DFT results

Al-doped 4H-SiC (10^19.5 cm⁻³) grown at 1800 °C with an anion share of 0.7
functional: HSE06 defect energies in mass action
base-10 logarithm of the hole concentration per cm³: 18.31
log₁₀(solubility/cm⁻³): 19.75
chemical potential excess over saturation: -0.186 eV

Si grown at 850 °C and doped with Ga to 10^17.2 cm⁻³
functional: VASP (PBEsol with hybrid band edges)
base-10 logarithm of the hole concentration per cm³: 17.16

solid solution of 50 mol% GaP in GaAs, Be-doped at a level of 10^19.6 cm⁻³, grown under hydrogen (10^−1 bar, 720 °C, anion share 0.75) and thermally annealed at 550 °C
functional: our DFT code (r2SCAN)
base-10 logarithm of the hole concentration per cm³: 19.60
acceptor transition level relative to the VBM: 0.0297 eV
log₁₀ of the concentration of compensating charges in cm⁻³: 14.74
chemical potential excess over saturation: -0.0875 eV

crystal of ZnTe with arsenic doping of 10^18.5 per cm³, thermally annealed at 375 °C following 600 °C growth at anion share 0.1 under hydrogen at 10^0 bar
functional: VASP (PBEsol)
base-10 logarithm of the hole concentration per cm³: 18.36
chemical potential excess over saturation: -0.606 eV

4H-SiC with aluminum and tin doping concentrations of 10^17.5 and 10^17.2 cm^-3, respectively, grown at 1880 °C, an anion share of 0.5 and a hydrogen pressure of 10^−1 bar
functional: our DFT code (r2SCAN)
remark: hydrogen from H2 or its compound with the anion, whichever gives it the lower chemical potential
base-10 logarithm of the hole concentration per cm³: 17.09
log₁₀ of the concentration of compensating charges in cm⁻³: 13.13
log₁₀(solubility/cm⁻³): 20.28
chemical potential excess over saturation: 0.418 eV

SnS containing 10^18.4 Na atoms/cm³, grown at 375 °C and anion richness 1 (0 = anion-poor, 1 = anion-rich)
functional: HSE (33% exact exchange) defect energies in mass action
base-10 logarithm of the hole concentration per cm³: 18.66
log₁₀ of the concentration of compensating charges in cm⁻³: 12.18
log₁₀(solubility/cm⁻³): 19.35
chemical potential excess over saturation: -0.218 eV

Si grown at 1200 °C and doped with B to 10^19.85 cm⁻³
functional: VASP (PBEsol with hybrid band edges)
base-10 logarithm of the hole concentration per cm³: 19.85
acceptor transition level relative to the VBM: 0.0274 eV
log₁₀(solubility/cm⁻³): 19.95
chemical potential excess over saturation: -0.0572 eV

crystal of GaAs with germanium doping of 10^18 per cm³, thermally annealed at 350 °C following 800 °C growth at anion share 0 under hydrogen at 10^−3.5 bar
functional: our DFT code (r2SCAN)
base-10 logarithm of the hole concentration per cm³: 17.91
acceptor transition level relative to the VBM: 0.0323 eV
log₁₀ of the concentration of compensating charges in cm⁻³: 12.17
chemical potential excess over saturation: -0.920 eV

GaP containing 10^19.1 Be atoms/cm³, grown at 900 °C and anion richness 0.5 (0 = anion-poor, 1 = anion-rich)
functional: VASP (PBEsol with hybrid band edges)
base-10 logarithm of the hole concentration per cm³: 19.03
acceptor transition level relative to the VBM: 0.0392 eV
chemical potential excess over saturation: -0.126 eV

Be-doped (10^19.9 cm⁻³) GaAs alloyed with 20% GaP and grown at 1000 °C with an anion share of 0.53
functional: our DFT code (r2SCAN)
base-10 logarithm of the hole concentration per cm³: 19.87
chemical potential excess over saturation: -0.504 eV

GaAs, doped with 10^19.25 cm⁻³ Zn, grown at 875 °C with anion share 0.3 and 10^−1 bar of hydrogen, annealed at 475 °C
functional: VASP (PBEsol)
base-10 logarithm of the hole concentration per cm³: 19.25
log₁₀ of the concentration of compensating charges in cm⁻³: 13.31
log₁₀(solubility/cm⁻³): 20.52
chemical potential excess over saturation: -0.627 eV

GaP containing 10^19.7 Zn atoms/cm³, grown at 1000 °C and anion richness 0.6 (0 = anion-poor, 1 = anion-rich)
functional: our DFT code (r2SCAN)
base-10 logarithm of the hole concentration per cm³: 19.70
log₁₀ of the concentration of compensating charges in cm⁻³: 15.08
chemical potential excess over saturation: -0.374 eV

Ge grown at 550 °C and doped with Ga to 10^20.29 cm⁻³
functional: our DFT code (r2SCAN)
base-10 logarithm of the hole concentration per cm³: 20.29

Si grown at 1200 °C and doped with In to 10^17.25 cm⁻³
functional: VASP (PBEsol with hybrid band edges)
base-10 logarithm of the hole concentration per cm³: 17.05
log₁₀ of the concentration of compensating charges in cm⁻³: 13
log₁₀(solubility/cm⁻³): 17.68

CuAlS2, doped with 10^19.6 cm⁻³ Be, grown at 950 °C with anion share 1 and copper share 1
functional: our DFT code (r2SCAN)
base-10 logarithm of the hole concentration per cm³: 21.16
log₁₀ of the concentration of compensating charges in cm⁻³: 17.12
chemical potential excess over saturation: -0.406 eV

Ta-doped (10^20.7 cm⁻³) WSe$_{2}$ alloyed with 10% WS$_{2}$ and grown at 1100 °C with an anion share of 0.8
functional: VASP (PBEsol)
base-10 logarithm of the hole concentration per cm³: 20.70
chemical potential excess over saturation: -0.260 eV

ZnTe containing 10^19.8 P atoms/cm³, grown at 1000 °C and anion richness 0.4 (0 = anion-poor, 1 = anion-rich)
functional: VASP (PBEsol with hybrid band edges)
base-10 logarithm of the hole concentration per cm³: 19.77
acceptor transition level relative to the VBM: 0.0447 eV
log₁₀ of the concentration of compensating charges in cm⁻³: 18.54
chemical potential excess over saturation: 0.292 eV

CuBr, doped with 10^16 cm⁻³ Zn, grown at 350 °C with anion share 0.69
functional: VASP (PBEsol with hybrid band edges)
base-10 logarithm of the hole concentration per cm³: 16.04
acceptor transition level relative to the VBM: 0.238 eV

MoS2, doped with 10^20.3 cm⁻³ Nb, grown at 700 °C with anion share 0.9
functional: VASP (PBEsol)
base-10 logarithm of the hole concentration per cm³: 20.30
acceptor transition level relative to the VBM: 0.0980 eV
log₁₀(solubility/cm⁻³): 20.78
chemical potential excess over saturation: -0.277 eV

WS$_{2}$ containing 10^17 Nb atoms/cm³, grown at 900 °C and anion richness 0 (0 = anion-poor, 1 = anion-rich)
functional: our DFT code (r2SCAN)
base-10 logarithm of the hole concentration per cm³: 16.80
acceptor transition level relative to the VBM: 0.110 eV
chemical potential excess over saturation: -1.17 eV

GaAs containing 10^18.16 Be atoms/cm³, grown at 400 °C and anion richness 0.55 (0 = anion-poor, 1 = anion-rich)
functional: VASP (PBEsol with hybrid band edges)
base-10 logarithm of the hole concentration per cm³: 18.16
acceptor transition level relative to the VBM: 0.0202 eV
log₁₀ of the concentration of compensating charges in cm⁻³: 12.11
chemical potential excess over saturation: -0.229 eV

GaSb, doped with 10^19.6 cm⁻³ Cd and 10^18.3 cm⁻³ Se, grown at 400 °C with anion share 1
functional: VASP (PBEsol with hybrid band edges)
base-10 logarithm of the hole concentration per cm³: 19.58
log₁₀ of the concentration of compensating charges in cm⁻³: 16.54
log₁₀(solubility/cm⁻³): 10.88
chemical potential excess over saturation: 0.0308 eV

B-doped diamond (C) with N_B = 10^19 cm⁻³ and T$_{growth}$ = 1700 °C
functional: VASP (PBEsol with hybrid band edges)
base-10 logarithm of the hole concentration per cm³: 16.64
log₁₀(solubility/cm⁻³): 19.76
chemical potential excess over saturation: -0.515 eV

SnSe, doped with 10^19.9 cm⁻³ Na, grown at 660 °C with anion share 1
functional: HSE (33% exact exchange) defect energies in mass action
base-10 logarithm of the hole concentration per cm³: 19.94
log₁₀ of the concentration of compensating charges in cm⁻³: 16.73
log₁₀(solubility/cm⁻³): 20.03
chemical potential excess over saturation: -0.0481 eV